{"formula": "HfPtVTe₆", "sg": "#156", "xc": "PBE+D3(BJ)", "cell volume [Å³]": 233.1, "number of atoms in the cell": 9}
{"formula": "NiAl₂S₄", "sg": "#12", "xc": "DFT (PBEsol)", "unit cell volume (14 atoms) [Å³]": 223.0}
{"formula": "Cs₂LiInCl₆", "sg": "#225", "xc": "DFT (PBE)", "unit cell volume (40 atoms) [Å³]": 1153}
{"formula": "GdY₂Sc₃O₆(O₂)₃", "sg": "#8", "xc": "DFT (r2SCAN)", "unit-cell volume [Å³]": 425.9, "number of atoms in the cell": 36, "volume per atom [Å³]": 11.83}
{"formula": "TiSn₃S₇Se", "sg": "#156", "xc": "PBE+D3(BJ)", "unit-cell volume [Å³]": 264.3, "number of formula units Z": 1}
{"formula": "CdMoTeO₆", "sg": "#113", "xc": "PBE+U", "unit cell volume [Å³]": 270.5, "number of formula units Z": 2}
{"formula": "Pt₃Au", "sg": "#65", "xc": "optB88-vdW", "unit cell volume (Z = 2) [Å³]": 131.0}
{"formula": "HfNbTi₂O₈", "sg": "#8", "xc": "SevenNet-l3i5 (machine-learned potential)", "volume of the conventional unit cell [Å³]": 323.6, "number of formula units Z": 2, "volume per atom [Å³]": 13.48}